First-principles data

At the Boltzmann equation in the hybrid HSE06 level, InCo$_2$Ta$_2$Sb (P$\bar{4}$m2) (temperature: 300) shows a mean lattice thermal conductivity at 300 K by the Boltzmann equation in HSE06 of 19.28 W/(m K), a lattice thermal conductivity in its worst direction at 300 K by the Boltzmann equation in HSE06 of 18.37 W/(m K), a ratio of the best direction's lattice thermal conductivity to the worst's at 300 K by the Boltzmann equation in HSE06 of 1.07, a mean width of the phonons, as a share of their frequency, at 300 K by the Boltzmann equation in HSE06 of 0.55 % and a share of the lattice thermal conductivity that is tunnelling between modes at 300 K by the Boltzmann equation in HSE06 of 0.47 %.
At the Boltzmann equation in the hybrid HSE06 level, Ni$_2$SeO$_3$ClF (P2$_1$2$_1$2$_1$) (temperature: 300) (remark: without scattering by spins) shows a mean lattice thermal conductivity at 300 K by the Boltzmann equation in HSE06 of 1.40 W/(m K), a lattice thermal conductivity in its worst direction at 300 K by the Boltzmann equation in HSE06 of 1.02 W/(m K) and a ratio of the best direction's lattice thermal conductivity to the worst's at 300 K by the Boltzmann equation in HSE06 of 1.59.
At the Boltzmann equation in the hybrid HSE06 level, LuCuO2 (R-3m) (temperature: 300) shows a mean lattice thermal conductivity at 300 K by the Boltzmann equation in HSE06 of 27.28 W/(m K), a lattice thermal conductivity in its worst direction at 300 K by the Boltzmann equation in HSE06 of 23.61 W/(m K), a ratio of the best direction's lattice thermal conductivity to the worst's at 300 K by the Boltzmann equation in HSE06 of 1.47, a mean width of the phonons, as a share of their frequency, at 300 K by the Boltzmann equation in HSE06 of 1.34 % and a share of the lattice thermal conductivity that is tunnelling between modes at 300 K by the Boltzmann equation in HSE06 of 0.34 %.
At the Boltzmann equation in the hybrid HSE06 level, brownmillerite Al$_2$Ca$_2$O$_5$ (temperature: 300) shows a mean lattice thermal conductivity at 300 K by the Boltzmann equation in HSE06 of 4.92 W/(m K), a lattice thermal conductivity in its worst direction at 300 K by the Boltzmann equation in HSE06 of 4.26 W/(m K), a ratio of the best direction's lattice thermal conductivity to the worst's at 300 K by the Boltzmann equation in HSE06 of 1.32, a mean width of the phonons, as a share of their frequency, at 300 K by the Boltzmann equation in HSE06 of 3.65 % and a share of the lattice thermal conductivity that is tunnelling between modes at 300 K by the Boltzmann equation in HSE06 of 18.34 %.
At the Boltzmann equation in the hybrid HSE06 level, NiKIO$_6$ (P312) (temperature: 300) shows a mean lattice thermal conductivity at 300 K by the Boltzmann equation in HSE06 of 10.32 W/(m K), a lattice thermal conductivity in its worst direction at 300 K by the Boltzmann equation in HSE06 of 1.56 W/(m K), a ratio of the best direction's lattice thermal conductivity to the worst's at 300 K by the Boltzmann equation in HSE06 of 9.44, a mean width of the phonons, as a share of their frequency, at 300 K by the Boltzmann equation in HSE06 of 0.90 % and a share of the lattice thermal conductivity that is tunnelling between modes at 300 K by the Boltzmann equation in HSE06 of 1.00 %.